Calculated properties

## I4/mmm TiAl3(112) on Pmc21 AlInN2(010) [wurtzite (10-10)]
r2SCAN+rVV10 results
remark: this method failed a lab check: work of separation
W_sep: 2.30 J/m2

## Cmcm YGe(010) on Cmce Ba5Sb4(100)
r2SCAN+rVV10 results
remark: this method failed a lab check: work of separation
W_sep: 1.27 J/m2

## hexagonal ZnO(10-10)/SiC(110) (F-43m), fit 3
r2SCAN+rVV10 results
W_sep: 3.06 J/m2
minimum atom–atom distance between film and substrate: 1.69 Å
potential step due to the interface dipole: -1.17 eV

## orthorhombic AgCuS(001)/trigonal HfSe₂(0001)
r2SCAN+rVV10 results
W_sep: 0.52 J/m2
minimum atom–atom distance between film and substrate: 2.60 Å
potential step due to the interface dipole: 0.06 eV

## tetragonal XeIF₇(001)/kesterite Cu₂ZnSnS₄(001)
r2SCAN+rVV10 results
W_sep: 0.794 J/m2
minimum atom–atom distance between film and substrate: 1.84 Å
potential step due to the interface dipole: 3.66 eV

## hexagonal YGa₂(10-11)/rhombohedral PdCoO₂(01-12)
r2SCAN+rVV10 results
W_sep: 2.28 J/m2
minimum atom–atom distance between film and substrate: 1.97 Å
work function of YGa₂ minus that of PdCoO₂: -0.89 eV

## bcc Li(100)/B2 HoMg(100), fit 4
r2SCAN+rVV10 results
W_sep: 1.31 J/m2
minimum atom–atom distance between film and substrate: 3.14 Å
work function of Li minus that of HoMg: 0.0431 eV

## trigonal MgBe₂N₂(0001)/cubic ZnGa₂O₄(111)
r2SCAN+rVV10 results
W_sep: 2.55 J/m2
minimum atom–atom distance between film and substrate: 1.64 Å
potential step due to the interface dipole: 1.13 eV

## orthorhombic GeS(001)/orthorhombic MgSiN₂(010)
r2SCAN+rVV10 results
W_sep: 0.527 J/m2
minimum atom–atom distance between film and substrate: 2.02 Å
potential step due to the interface dipole: 0.247 eV

## P42/mnm SnO2(101) on P63/mmc CuAlO2(11-20)
r2SCAN+rVV10 results
W_sep: 2.09 J/m2
minimum atom–atom distance between film and substrate: 1.83 Å
potential step due to the interface dipole: 1.22 eV

## V(110) on top of rutile-type TiO₂(100)
r2SCAN+rVV10 results
remark: this method failed a lab check: a work of adhesion's change between two substrates
W_sep: 2.93 J/m2
work of adhesion Wad (at most 2γ_metal): 2.93 J/m2
equilibrium contact angle: 90 degrees

## cubic AlP(100)/tetragonal Bi₂O₂Te(112), fit 3
r2SCAN+rVV10 results
W_sep: 1.56 J/m2
minimum atom–atom distance between film and substrate: 1.76 Å
potential step due to the interface dipole: 0.674 eV

## orthorhombic Rb₂PtS₂(001)/stannite Cu₂CdGeTe₄(110)
r2SCAN+rVV10 results
W_sep: 0.69 J/m2
minimum atom–atom distance between film and substrate: 2.24 Å
potential step due to the interface dipole: -2.92 eV

## antifluorite Na₂O(110)/tetragonal BaTiO₃(110), fit 4
r2SCAN+rVV10 results
W_sep: 0.912 J/m2
minimum atom–atom distance between film and substrate: 2.17 Å
potential step due to the interface dipole: -0.817 eV

## cubic Rb₂PbCl₆(111)/cubic Ge(111)
r2SCAN+rVV10 results
W_sep: 1.50 J/m2
minimum atom–atom distance between film and substrate: 2.26 Å

## Fm-3m Pd(100) on Pnnm CrB4(101)
r2SCAN+rVV10 results
W_sep: 3.92 J/m2
minimum atom–atom distance between film and substrate: 2.11 Å
work function of Pd minus that of CrB₄: -0.15 eV

## cubic CoSi₂(111)/hexagonal WSe₂(0001)
r2SCAN+rVV10 results
remark: this method failed a lab check: work of separation
W_sep: 0.413 J/m2

## P63/mmc Mg(0001) on P63/mmc MoS2(0001), fit 2
r2SCAN+rVV10 results
remark: this method failed a lab check: work of separation
W_sep: 0.515 J/m2

## P-62m TaN(10-10) on Ccce AuSn4(001)
r2SCAN+rVV10 results
W_sep: 2.36 J/m2
minimum atom–atom distance between film and substrate: 2.32 Å
work function of TaN minus that of AuSn₄: 0.416 eV

## Rh(111) on top of rutile-type TiO₂(101)
r2SCAN+rVV10 results
remark: this method failed a lab check: a work of adhesion's change between two substrates
W_sep: 1.52 J/m2
work of adhesion Wad (at most 2γ_metal): 1.52 J/m2
equilibrium contact angle: 116 degrees

## bcc Li(100)/orthorhombic HfSi₂(021), fit 4
r2SCAN+rVV10 results
W_sep: 1.88 J/m2
minimum atom–atom distance between film and substrate: 2.45 Å
work function of Li minus that of HfSi₂: -1.87 eV

## orthorhombic Sr₂Ta₂O₇(010)/tetragonal SnO₂(110), fit 2
r2SCAN+rVV10 results
W_sep: 0.521 J/m2
minimum atom–atom distance between film and substrate: 2.62 Å
potential step due to the interface dipole: 0.0735 eV

## monoclinic Cu₂SnS₃(010)/cubic KHgF₃(110)
r2SCAN+rVV10 results
W_sep: 1.03 J/m2
minimum atom–atom distance between film and substrate: 1.98 Å
potential step due to the interface dipole: -0.10 eV

## Pt(001) on InTaO4(010) (wolframite structure)
r2SCAN+rVV10 results
remark: this method failed a lab check: a work of adhesion's change between two substrates
W_sep: 1.38 J/m2
work of adhesion Wad (at most 2γ_metal): 1.38 J/m2
equilibrium contact angle: 117 degrees

## α-Pa(110)/cubic SrMg(110)
r2SCAN+rVV10 results
W_sep: 1.52 J/m2
minimum atom–atom distance between film and substrate: 3.23 Å
work function of Pa minus that of SrMg: 0.64 eV

## P6/mmm AlB2(10-11) on Pm-3m CuAu3(100)
r2SCAN+rVV10 results
W_sep: 2.73 J/m2
minimum atom–atom distance between film and substrate: 2.11 Å
work function of AlB₂ minus that of CuAu₃: -0.48 eV

## monoclinic SrSiO₃(10-1)/rhombohedral GeSb₂Te₄(0001)
r2SCAN+rVV10 results
W_sep: 0.294 J/m2
minimum atom–atom distance between film and substrate: 2.97 Å
potential step due to the interface dipole: -0.0657 eV

## Pm-3n Cr3Si(100) on Imma BaAg2(011), fit 4
r2SCAN+rVV10 results
W_sep: 1.92 J/m2
minimum atom–atom distance between film and substrate: 2.61 Å
work function of Cr₃Si minus that of BaAg₂: 2.37 eV

## Pb(001) on top of Y₂SiO₅(001)
r2SCAN+rVV10 results
remark: this method failed a lab check: a work of adhesion's change between two substrates
W_sep: 0.51 J/m2
work of adhesion Wad (at most 2γ_metal): 0.51 J/m2
equilibrium contact angle: 85 degrees

## hexagonal WN(10-10)/orthorhombic CaZrO₃(010), fit 2
r2SCAN+rVV10 results
remark: this method failed a lab check: work of separation
W_sep: 1.45 J/m2

## α-MoB(001)/cubic NdSe(100)
r2SCAN+rVV10 results
W_sep: 1.89 J/m2
minimum atom–atom distance between film and substrate: 2.64 Å
work function of MoB minus that of NdSe: 2.16 eV

## cubic TaN(100)/cubic Xe(100)
r2SCAN+rVV10 results
remark: this method failed a lab check: work of separation
W_sep: 0.289 J/m2